When Ni₁₃Ti₃ (space group No. 187) is calculated with DFT-r2SCAN, the net moment is 3.28 μB/formula unit.
We ran DFT-r2SCAN on TaCu₅Nd₂Ba₄O₁₄ (space group No. 25) (remark: 4f moments left out) and found that its net moment is 0.07 μB/formula unit.
When β-Y₂Si₂O₇ is calculated with DFT-r2SCAN, the net moment is 0.00 μB/formula unit.
We ran r²SCAN+rVV10 on Sc3Se5 (space group C2) and found that its net moment is 0.00 μB/formula unit.
We ran DFT-r2SCAN on V6FeAl (space group Amm2) and found that its net moment is 0.2 μB/formula unit.
When Pd2Ni2Al (space group I4/mmm) is calculated with WC (remark: another spin order may be lower), the net moment is 1.14 μB/formula unit.
When Ca₃P₂F₄ (space group No. 20) is calculated with DFT-r2SCAN, the net moment is 0.00 μB/formula unit.
We ran v2-sregTM on FePt2Rh (space group I-4m2) (remark: another spin order may be lower) and found that its net moment is 3.74 μB/formula unit.
We ran r²SCAN+rVV10 on FeSBr (space group No. 31) and found that its net moment is 0.00 μB/formula unit.
We ran r²SCAN+U on HfFeNiO₅ (space group No. 7) and found that its net moment is 0.00 μB/formula unit.
When Mn₂K₃F₉ (space group No. 1) is calculated with DFT-r2SCAN (remark: another spin order may be lower), the net moment is 7.99 μB/formula unit.
We ran DFT-r2SCAN on Ti2ReNi (space group Fm-3m) and found that its net moment is 0.00 μB/formula unit.
We ran DFT-r2SCAN on Mg₆YbDy (space group No. 123) (remark: 4f moments left out) and found that its net moment is 0.00 μB/formula unit.
We ran PBEsol+SOC on L10 PtFe (space group No. 123) and found that its net moment is 3.15 μB/formula unit.
When BiHgAuS3 (space group Cc) is calculated with r²SCAN+rVV10, the net moment is 0.00 μB/formula unit.
We ran DFT-r2SCAN on CoTmGe (space group No. 62) (remark: 4f moments left out) and found that its net moment is 0.00 μB/formula unit.
We ran r²SCAN+D4 on P-AuBr and found that its net moment is 0.00 μB/formula unit.
When MoGaLi₂O₄ (space group No. 9) is calculated with r²SCAN+U, the net moment is 0.00 μB/formula unit.
When NaKSi₈ (space group No. 6) is calculated with r²SCAN+rVV10, the net moment is 0.00 μB/formula unit.
We ran DFT-PBEsol on magnetite (Fe3O4) (space group Fd-3m) and found that its net moment is 4.00 μB/formula unit.
We ran r²SCAN+U on FeSnB₂O₆ (space group No. 2) and found that its net moment is 0.00 μB/formula unit.
When In₂Ba₂Se₅ (space group No. 15) is calculated with r²SCAN+rVV10, the net moment is 0.00 μB/formula unit.
We ran DFT-r2SCAN on MgTiPt2 (space group P4/mmm) and found that its net moment is 0.00 μB/formula unit.
When Ir₃Co₇ (space group No. 38) is calculated with DFT-r2SCAN, the net moment is 15.09 μB/formula unit.
When Lu₂SrO₄ (space group No. 63) is calculated with r²SCANh, the net moment is 0.00 μB/formula unit.
We ran r²SCAN+rVV10 on MoYSbO₇ (space group No. 15) and found that its net moment is 0.00 μB/formula unit.
When Ni3GaAl2 (space group P4/mmm) is calculated with DFT-r2SCAN, the net moment is 0.00 μB/formula unit.
We ran DFT-HSE06 on PdF2 (space group Pbca) and found that its net moment is 0.00 μB/formula unit.
When Sn₁₃BeMg₁₃SiP₂₈ (space group No. 1) is calculated with r²SCANh, the net moment is 0.00 μB/formula unit.
We ran DFT-r2SCAN on CuDyO₂ (space group No. 194) (remark: 4f moments left out) and found that its net moment is 0.00 μB/formula unit.
We ran DFT-r2SCAN on Cu₁₀Ni₅Co (space group No. 65) (remark: another spin order may be lower) and found that its net moment is 2.88 μB/formula unit.
When Bi₂CrTi₄ (space group No. 140) is calculated with DFT-r2SCAN, the net moment is 0.2 μB/formula unit.